First-principles data

Cl8CsH2Sb (space group P-1), barium replacing cesium (Ba_Cs) by hybrid DFT (HSE06) (remark: further charges may be stable) => (+/0) CTL above the VBM 2.62 eV, (+/0) CTL below the CBM 0.78 eV, (0/-) CTL above the VBM 2.97 eV, (0/-) CTL below the CBM 0.42 eV
tetragonal BaHfN2(001) grown on cubic BaSnO3(100) by r2SCAN+rVV10 with HSE06 band edges => barrier height for holes going from the film to the substrate 1.67 eV, barrier height for electrons going from the substrate to the film 1.23 eV
Hg0.3125Mg0.6875S0.5625Te0.4375/ZnTe grown on ZnTe(001) by HSE06 + SOC => barrier height for electrons going from the first layer to the second layer 1.010 eV, barrier height for holes going from the first layer to the second layer -0.705 eV, calculated band gap E_g of the first layer 1.683 eV, calculated band gap E_g of the second layer 1.989 eV
Ag2InS4Sn (space group Pmn2_1), (010)-oriented surface, terminated by 2 S, with 2 Ag beneath by r2SCAN+rVV10 => electron work function 4.8 eV
Ge2O7Pb2Tl2 (space group P-3m1) by DFT (r2SCAN) => electric field gradient (EFG) V_zz at thallium nuclei 1.51 ×10²¹ V/m², quadrupole asymmetry parameter for thallium 0.00, electric field gradient (EFG) V_zz at lead nuclei -36.2 ×10²¹ V/m², quadrupole asymmetry parameter for lead 0.00, electric field gradient (EFG) V_zz at germanium nuclei 8.99 ×10²¹ V/m², quadrupole asymmetry parameter for germanium 0.00
CSiZr3 (space group Pm-3m) by SevenNet-l3i5 (machine-learned potential) => bulk modulus 141 GPa
InSnSb (space group P3m1) by PBEsol + SOC => ħω_p,a 6.2 eV, Drude plasma energy ħω_p in the c direction 6.6 eV
corundum-type Co2O3 by hybrid DFT (HSE06) => V/N 8 Å^3/atom
CuGeS7Y3 (space group P6_3), nitrogen replacing sulfur (N_S), site 2b at 1/3 2/3 0.79, in the growth that favours it most by r2SCAN with HSE06 band edges (remark: further charges may be stable) => formation energy (charge 0, Fermi level at VBM) 2.90 eV, formation energy (charge -1, Fermi level at VBM) 3.66 eV
As2SeTe2 (space group P2_1/c) by r2SCAN+rVV10 => energy relative to the most stable decomposition products 29 meV atom⁻¹
Cu2MgSr2 (space group P4/mbm) by DFT (r2SCAN) => imaginary part of the interband dielectric function at 0.5 eV 59, imaginary part of the interband dielectric function at 0.75 eV 41, imaginary part of the interband dielectric function at 1 eV 34, imaginary part of the interband dielectric function at 1.25 eV 26, imaginary part of the interband dielectric function at 1.5 eV 21, imaginary part of the interband dielectric function at 2 eV 7.1
Al5CrLa (space group P4/mmm) by DFT (r2SCAN) => shortest Cr–Al bond length 2.61 Å, first-neighbor distance r(Al–Al) 2.72 Å, shortest La–Al bond length 3.13 Å
cubic Ar(110) on α-CdP2(100) by r2SCAN+rVV10 => work of separation W_sep 0.154 J/m2, minimum distance across the interface d_min 3.20 Å, interface dipole -0.318 eV
Ca3Mg2Pd4 (space group C2/m) by DFT (r2SCAN) => elastic constant C11 72.6 GPa, elastic constant C12 38.7 GPa, elastic constant C13 41.2 GPa, elastic constant C22 96.5 GPa, elastic constant C23 47.7 GPa, elastic constant C33 94.7 GPa
L12 CuAu3(111) on tetragonal CdAs2(110) by r2SCAN+rVV10 => minimum distance across the interface d_min 2.54 Å, interface dipole 1.26 eV
Pd2CuAu (space group R-3m) by hybrid DFT (HSE06) => calculated band gap 0.0 eV
HfMgO4Zn (space group Imma) by DFT (r2SCAN) => mean phonon frequency ⟨ω⟩ for Mg atoms 333 cm^-1, mean phonon frequency ⟨ω⟩ for Zn atoms 174 cm^-1, mean phonon frequency ⟨ω⟩ for Hf atoms 159 cm^-1, mean phonon frequency ⟨ω⟩ for O atoms 451 cm^-1
Fe2MgO4 (space group Imma) by DFT (PBEsol) (remark: in the model cell's axes, which needn't be the real crystal's) => C11 240 GPa, C12 109 GPa, C13 101 GPa, C33 228 GPa, C44 88.0 GPa, C66 53.5 GPa
V2Se3 (space group C2/m) by r2SCAN+rVV10 => mean atoms-in-molecules (AIM) charge on V 1.18 e, mean atoms-in-molecules (AIM) charge on Se -0.78 e
As4BeGe2Zn (space group I-42m), conduction electrons by HSE06 + SOC => absolute Seebeck coefficient S(T = 600 K) at doping level N = 1e+18 cm⁻³ -346 μV K⁻¹, absolute Seebeck coefficient S(T = 600 K) at doping level N = 1e+19 cm⁻³ -204 μV K⁻¹, absolute Seebeck coefficient S(T = 600 K) at doping level N = 1e+20 cm⁻³ -78 μV K⁻¹
La3N6NpY2 (space group C2/m) by DFT (r2SCAN) => modulus of the Np atomic spin moment with SO coupling 2.43 Bohr magnetons
Fe3Ni (space group Pm-3n) by DFT (r2SCAN) => first-neighbor distance r(Fe–Fe) 2.27 Å, shortest Fe–Ni bond length 2.54 Å
GaRhSr (space group P4/nmm), +0.75% biaxial strain in the (001) plane by DFT (PBEsol) => frequency of the lowest Γ-point optical mode (negative values denote imaginary frequencies) 93.16 cm^-1
CaPt2Sn2 (space group P2_1/m) by DFT (r2SCAN) => unscreened plasma frequency 4.35 eV, Fermi velocity v_F (rms) 6.54 ×10⁵ m/s, interconnect figure of merit ρλ 17.9 ×10⁻¹⁶ Ω m², lowest Drude plasma frequency 3.11 eV, largest principal value of ω_p 5.20 eV, ρ_0λ along the best axis 12.4 ×10⁻¹⁶ Ω m²